First-principles data

At the r²SCAN-L level, L12 Ti3Al (Pm-3m) shows a unit-cell volume (Z = 1) of 65.74 Å³.
At the rMS-RPBEl level, MgNiIn (I4mm) shows a unit-cell volume of 101.9 Å³, a number of atoms in the cell of 6 and a volume per atom of 16.98 Å³.
At the PBEsol level, PbGe$_{2}$SeTe$_{2}$ (No. 139) shows a unit-cell volume of 320.4 Å³ and a number of atoms in the cell of 12.
According to PBE, Ga$_{3}$AlSb$_{4}$ (No. 8) has a unit-cell volume of 480.7 Å³ and a number of formula units Z of 2.
At the WC level, La$_{2}$BiO$_{2}$ (No. 139) shows a unit-cell volume (10 atoms) of 229.5 Å³.
At the r2SCAN level, SrPtNi (Imma) shows a unit-cell volume (Z = 4) of 219.1 Å³.
At the r2SCAN level, CrN$_{2}$ (No. 187) shows a unit-cell volume of 23.34 Å³ and a number of formula units Z of 1.
At the HSE06 level, Sc$_{3}$ZrCu$_{2}$ (No. 123) shows a unit-cell volume (6 atoms) of 117.5 Å³.
According to r²SCAN+rVV10, LaAuSb2 (P4/nmm) has a unit-cell volume (Z = 2) of 208.5 Å³ and a volume per atom of 26.06 Å³.
At the SevenNet-0 (machine-learned potential) level, CaMgNi$_{4}$ (No. 216) shows a unit-cell volume (24 atoms) of 342.3 Å³.
At the PET-OMAD-S (machine-learned potential) level, SiSn (No. 187) shows a unit-cell volume of 107.4 Å³ and a number of formula units Z of 2.
According to r2SCAN, PdCu$_{8}$ (No. 139) has a unit-cell volume (Z = 2) of 213.5 Å³.